Calculated properties

PET-OMat-S (machine-learned potential) predicts that CoPb2 (space group Fddd) has a formation energy of 0.3 eV per atom.

r2SCAN+rVV10 gives Y4SbS2(130) surface (space group Cmcm, #63) a surface energy of 1.0 J/m².

r2SCAN meta-GGA gives the (001) surface of Ru2Sn3 (space group P-4c2) (ending in half a plane of RuSn2 over Ru) a tensile surface stress averaged over directions of 0.7 N/m.

evGW0@r2SCAN gives B8 magnesium telluride (+1% biaxial strain parallel to (0001)) a calculated band gap of 1.9 eV. Experiment gives unstrained MgTe (phase not stated) a band gap of 3.5 eV (approximate value).

r2SCAN+rVV10 predicts that beta-KBiP2Se6 has an elastic constant (C44) of 17.4 GPa, an elastic constant (C55) of 13.0 GPa, an elastic constant (C66) of 10.7 GPa, an elastic constant (C15) of 1.1 GPa, an elastic constant (C25) of 0.5 GPa and an elastic constant (C35) of 2.7 GPa.

r2SCAN+U shifted to the HSE06 gap predicts that quadruple perovskite EuCu3Fe4O12 has a direct absorption at 589 nm of 12 per μm and an efficiency of an ideal solar cell 0.5 μm thick by direct absorption of 22.6 %.

r2SCAN+rVV10 predicts that Rb2ZrSb2Te6 (space group C2/m) has a bulk modulus of 26 GPa.

r2SCAN meta-GGA predicts that AlNbO4 (space group I41md) has a vibrational free energy (50 K) of 77 meV/atom, a vibrational free energy (100 K) of 76 meV/atom, a vibrational free energy (200 K) of 70 meV/atom, a vibrational free energy (298 K) of 58 meV/atom, a vibrational free energy (600 K) of -15 meV/atom and a vibrational free energy (1000 K) of -165 meV/atom.

r2SCAN+rVV10 predicts that Bi2Te2S (space group R3m) has an energy above hull of 51 meV/atom, a cohesive energy of 2.92 eV/atom, a density of 7.39 g/cm³ and a formation energy with spin-orbit coupling of -0.190 eV/atom. Experiment gives Bi2Te2S (tetradymite, R-3m) a density of 7.4 g/cm³ (specific gravity of mineral).

r2SCAN+U gives Na2NiO2 (space group Cmc21) a spontaneous polarisation of 6.0 μC/cm², a switching barrier upper bound of 2.4 meV/atom, a polar well depth upper bound of 2.4 meV/atom, an ideal switching field upper bound of 8.8 MV/cm and a non-polar reference's energy above the crystal of 2.4 meV/atom.

r2SCAN+rVV10 gives CaAu2Sb2 (space group P21/m, #11) a resistivity times mean free path along worst axis of 97.7 ×10⁻¹⁶ Ω m².

r2SCAN+rVV10 gives C10H12O4 (space group P21/c, #14) a distance to the next valence band of 0.00 eV.

r2SCAN+rVV10 gives In3Ga2Bi4 (space group C2/m, #12) a density of 8.70 g/cm³.

r2SCAN meta-GGA gives V3MoGa2C2 (space group P3m1, #156) a bulk modulus of 193 GPa.

r2SCAN meta-GGA predicts that Y11In6Ge4(110) surface (space group I4/mmm, #139) (top layer half a plane of Ge, then 2 In) has a surface energy of 1.2 J/m².

r2SCAN+rVV10 predicts that a-(ZrO2)0.56(TiO2)0.44 (remark: a learned potential made the glass) has a harmonic heat capacity (500 K) of 0.636 J/(g K) and a harmonic heat capacity (600 K) of 0.659 J/(g K).